Simulation summary

[HSE06 hybrid DFT] a-Al2O3, Zn atom occupying an Al site (Zn(Al)) (remark: this method missed its lab check; a learned potential made the glass; only 2 of 6 sites gave a value): standard deviation over sites of the vertical level above valence band (charge -1 to 0) = 0.05 eV
[HSE06 hybrid DFT] a-Sc2O3, H interstitial defect (H(i)) (remark: this method missed its lab check; a learned potential made the glass): standard deviation over sites of the vertical level above valence band (charge 0 to +1) = 0.52 eV, standard deviation over sites of the vertical level above valence band (charge -1 to 0) = 0.20 eV
[HSE06 hybrid DFT] a-HfO2, Ce atom occupying a Hf site (Ce(Hf)) (remark: this method missed its lab check; a learned potential made the glass): standard deviation over sites of the vertical level above valence band (charge 0 to -1) = 0.14 eV, standard deviation over sites of the vertical level above valence band (charge -1 to 0) = 0.09 eV
[HSE06 hybrid DFT] a-Zr2Al2O7, Hf atom occupying a Zr site (Hf(Zr)) (remark: this method missed its lab check; a learned potential made the glass; only 3 of 6 sites gave a value): standard deviation over sites of the vertical level above valence band (charge +1 to 0) = 0.39 eV